1. TmSeO₃F (#14): G0W0 with the Bethe-Salpeter equation (from r²SCAN) (remark: estimated for the indirect exciton, with the direct one at 5.87 eV; 4f levels left out) computed optical gap E_opt from G_0W_0 plus the Bethe-Salpeter equation 5.71 eV
2. MnBa₂Te₃ (#62): r²SCAN+rVV10 net magnetic moment μ 0.00 Bohr magnetons per atom
3. Ni₃Fe₂Ca (#191): OFR2 net magnetic moment μ 1.22 Bohr magnetons per atom
4. La4SbSe3 (Cmmm): r²SCAN+rVV10 ΔE_f -2.08 eV per atom
5. InAlO (Cc), no spin: r²SCAN ΔE_f -1.77 eV per atom
6. BiSc2SbO8 (Cmmm): r²SCAN ΔE_f -2.35 eV per atom
7. K₃PoF (#221): r²SCAN+rVV10 elastic constant C11 46.4 GPa, elastic constant C12 11.5 GPa, elastic constant C44 15.0 GPa
8. NpCuO₄ (#14): r²SCAN nearest-neighbour bond length d(Np–O) 1.88 angstrom, nearest-neighbour bond length d(Cu–O) 1.92 angstrom
9. La₃BO₃S₃ (#2), 600 K: r²SCAN median phonon mean free path for heat conduction 18 nm, median group velocity of heat-carrying phonons 2.6 km/s, median lifetime of heat-carrying phonons 5.7 ps
10. AlRbSi (#187), with the lattice vectors of CsAlSi: PET-MAD-S 1.6 (machine-learned potential) lowest zone-center optical phonon frequency (negative if imaginary) 68.82 cm-1
11. Cu₂SeF (#12): r²SCAN average Bader volume per Cu atom 12.0 Å³, average Bader volume per Se atom 23.5 Å³, average Bader volume per F atom 12.3 Å³
12. W₄V₅Ti (#123): r²SCAN net magnetic moment μ 0.23 Bohr magnetons per atom
13. ZnCd₄SeTe₄ (#160): r²SCANh volume 32.4 Å^3/atom
14. BaZnOS (P63mc): r²SCAN+D3(BJ) lowest zone-center optical phonon frequency (negative if imaginary) 52.36 cm-1, average high-frequency dielectric constant 4.596, static refractive index n(0) averaged over directions 2.144, extraordinary minus ordinary refractive index -0.200
15. HP-bismuth(III) oxide (#159), holes in the valence band: r²SCAN + spin-orbit coupling Seebeck coefficient at 900 K and a carrier concentration of 1e+18 cm⁻³ 767 μV K⁻¹, Seebeck coefficient at 900 K and a carrier concentration of 1e+19 cm⁻³ 569 μV K⁻¹, Seebeck coefficient at 900 K and a carrier concentration of 1e+20 cm⁻³ 371 μV K⁻¹, Seebeck coefficient at 900 K and a carrier concentration of 1e+21 cm⁻³ 177 μV K⁻¹
16. C₂₂H₂₂CoN₄O₆ (#2): r²SCAN+rVV10 shifted to the HSE06 gap direct optical absorption onset E_onset at 1 μm⁻¹ 3.38 eV, computed offset of the absorption onset above the band gap 0.17 eV, linear absorption coefficient (direct transitions, 589 nm) 0.00 per μm, limiting efficiency of a 0.5-micrometre-thick solar cell based on the direct absorption spectrum 1.4 %
17. pyrite-type CdS₂ (#205), temperature: 900, bands: hse06, carriers: electrons, doping: 19: AMSET without the carriers' screening of phonons (r²SCAN's bands fitted to HSE06's, with spin-orbit coupling) electron mobility at 900 K (AMSET) 5 cm2/V·s, second-best-axis μ_n at 900 K computed with AMSET 5 cm2/V·s, POP share of the total electron scattering rate at 900 K (pure crystal) 94 %, 1/τ_POP (electrons, pure crystal, 900 K) 381.8 per ps, electron mobility at n = 10¹⁹ cm⁻³ and 900 K (AMSET) 5 cm2/V·s, electron conductivity σ_n at 900 K (10¹⁹ electrons/cm³, AMSET) 8 S/cm
18. K2AlTlTe4 (I-42m): HSE lowest zone-center optical phonon frequency (negative if imaginary) 45.51 cm-1
19. Rh₁₄NiMn (#123): r²SCAN N(E_F) 1.21 per eV per atom
20. SrLa2Hg3 (P4/mmm), +3% shear strain between [100] and [001]: r²SCAN lowest zone-center optical phonon frequency (negative if imaginary) 38.15 cm-1
21. InMg₂Ca₈ (#44): r²SCAN theoretical density 2.03 g cm⁻³
22. KCm2NbO6 (C2/m): r²SCAN computed SOC-corrected band gap 2.54 eV
23. IrMoTaZr (#216): r²SCAN Drude plasma energy ħΩ_p 3.39 eV, root mean square (RMS) electron velocity on the Fermi surface 5.91 ×10⁵ m/s, bulk resistivity × electron mean free path 26.7 ×10⁻¹⁶ Ω m²
24. Sn₆Ni₆Mg (#191): r²SCAN nickel 3d density of states at the Fermi energy per eV per nickel atom 0.63, tin 5s density of states at the Fermi energy per eV per tin atom 0.089, tin 5p density of states at the Fermi energy per eV per tin atom 0.30